First-principles data

Crystal; Space group; Method; Result
Y4Mg3Ir2; P2/m; DFT-r2SCAN; "minimum over directions of the r2SCAN phonon-limited resistivity ρ at room temperature 41.64 μΩ·cm; resistivity anisotropy ρ_max/ρ_min (r2SCAN) 1.34; electrical resistivity due to phonon scattering at 77 K, calculated with Ziman's formula and the r2SCAN functional 9.39 μΩ·cm; temperature coefficient of resistivity (TCR) due to electron-phonon scattering at room temperature, calculated with r2SCAN 0.350 % per K; Drude relaxation time at room temperature (r2SCAN) 9.5 fs; plasma energy ħω_p (r2SCAN) 3.26 eV"
Sc5CO5; C2/m, No. 12; DFT-r2SCAN; minimum over directions of the r2SCAN phonon-limited resistivity ρ at room temperature 18.62 μΩ·cm
Ni2HoB; P6422, No. 181; DFT-r2SCAN; minimum over directions of the r2SCAN phonon-limited resistivity ρ at room temperature 39.81 μΩ·cm
Li2Zr3N4; R-3m; DFT-r2SCAN; "minimum over directions of the r2SCAN phonon-limited resistivity ρ at room temperature 59.86 μΩ·cm; resistivity anisotropy ρ_max/ρ_min (r2SCAN) 25.89; electrical resistivity due to phonon scattering at 77 K, calculated with Ziman's formula and the r2SCAN functional 11.09 μΩ·cm; temperature coefficient of resistivity (TCR) due to electron-phonon scattering at room temperature, calculated with r2SCAN 0.402 % per K; Drude relaxation time at room temperature (r2SCAN) 3.2 fs; plasma energy ħω_p (r2SCAN) 4.18 eV"
SrTa2Os2; I4/mmm; DFT-r2SCAN; "minimum over directions of the r2SCAN phonon-limited resistivity ρ at room temperature 34.55 μΩ·cm; resistivity anisotropy ρ_max/ρ_min (r2SCAN) 1.07; electrical resistivity due to phonon scattering at 77 K, calculated with Ziman's formula and the r2SCAN functional 6.75 μΩ·cm; temperature coefficient of resistivity (TCR) due to electron-phonon scattering at room temperature, calculated with r2SCAN 0.350 % per K; Drude relaxation time at room temperature (r2SCAN) 9.3 fs; plasma energy ħω_p (r2SCAN) 3.86 eV"
AgRu5Sc6; P-3m1, No. 164; DFT-r2SCAN; "minimum over directions of the r2SCAN phonon-limited resistivity ρ at room temperature 7.75 μΩ·cm; resistivity anisotropy ρ_max/ρ_min (r2SCAN) 1.29; electrical resistivity due to phonon scattering at 77 K, calculated with Ziman's formula and the r2SCAN functional 1.20 μΩ·cm; temperature coefficient of resistivity (TCR) due to electron-phonon scattering at room temperature, calculated with r2SCAN 0.369 % per K; Drude relaxation time at room temperature 21.79 fs; plasma energy ħω_p (r2SCAN) 5.17 eV"